DFT results

Crystal; Symmetry; Theory; Unit-cell volume [Å³]; Number of formula units Z; Volume per atom [Å³]
Cu₃VS₂Te₂; Cmm2; mBEEF; 363.1; 2; 22.70